Calculated properties

Q: What does r²SCAN give for YNiRhGe2 (I-4m2)?
A: The computed E_gap is 0.00 eV.

Task: estimate the HSE06 result for HfZrTi2N4 (I4/mmm, tetragonal).
Answer: computed E_gap 0.00 eV

Q: What does r²SCAN+rVV10 give for ordered W0.875Mo0.125Se2 (P-6m2, hexagonal)?
A: The computed E_gap is 1.09 eV.

Task: estimate the DD-RSH-CAM result for HfSn2O6 (P-31m, trigonal).
Answer: computed E_gap 6.12 eV

Q: What does HSE06 give for MgCdZn3S5 (R3m, rhombohedral) (-1% biaxial strain in the (0001) plane)?
A: The computed E_gap is 2.89 eV.

Task: estimate the DD-PBE0 result for CuPN2 (I-42d) (-2.4% uniaxial strain along [001]).
Answer: computed E_gap 3.17 eV

Q: What does HSE06 give for perovskite YTiO3 (Pnma, orthorhombic)?
A: The computed E_gap is 2.16 eV.
In the lab, it shows a band gap of 1.0 eV (Mott gap, approximate).

Q: What does r²SCAN give for AuInO2 (R-3m, rhombohedral)?
A: The computed E_gap is 0.27 eV.

Task: estimate the BLYP result for the (110) surface of Co5GeSi4 (P4/m) (18.1 Å film).
Answer: computed E_gap 0.00 eV

Task: estimate the HSE06 result for PrZn3P3 (P63/mmc, hexagonal) (remark: 4f levels left out).
Answer: computed E_gap 0.46 eV

Task: estimate the HSE06 result for Hf2ZrPd4P4 (Pm).
Answer: computed E_gap 0.00 eV

Task: estimate the HSE06 result for AuMgCu2 (P4/mmm, tetragonal).
Answer: computed E_gap 0.00 eV

Q: What does GW (G₀W₀@r²SCAN) give for KScSi2O6 (C2/c)?
A: The computed E_gap is 8.51 eV.

Q: What does HSE06 give for Rb7EuFe6O2(PO4)8 (P-1, triclinic)?
A: The computed E_gap is 2.81 eV.

Task: estimate the HSE06 result for ZrCo2P2 (I4/mmm, tetragonal).
Answer: computed E_gap 0.00 eV

Task: estimate the HSE06 result for CaTiO3 (P4mm, tetragonal).
Answer: computed E_gap 3.76 eV
In the lab, CaTiO3 (Pnma) shows a band gap of 3.49 eV.

Q: What does HSE06 give for La4GeZrO10 (Amm2, orthorhombic) (on the lattice of La4HfZrO10)?
A: The computed E_gap is 4.44 eV.

Task: estimate the HSE06 result for Tm2H4Se (R-3m, rhombohedral) (remark: 4f levels left out).
Answer: computed E_gap 1.84 eV

Q: What does HSE06 give for AgIn4AlSe8 (P-42m, tetragonal)?
A: The computed E_gap is 1.35 eV.

Q: What does HSE06 give for BaIn2Si3O10 (P21/m, monoclinic)?
A: The computed E_gap is 4.91 eV.

Task: estimate the G0W0 with spin-orbit coupling result for Li2Sn2Se3 (C2/m, monoclinic).
Answer: computed E_gap 0.91 eV

Task: estimate the HSE06 result for K4Ag3F10 (I4/mmm, tetragonal).
Answer: computed E_gap 0.00 eV

Q: What does r²SCAN+rVV10 give for GdDyH2Br4 (P-6m2, hexagonal) (remark: 4f levels left out)?
A: The computed E_gap is 3.29 eV.

Task: estimate the HSE06 result for Rb4SSe (P4/mmm) (+1% biaxial strain in the (001) plane).
Answer: computed E_gap 2.75 eV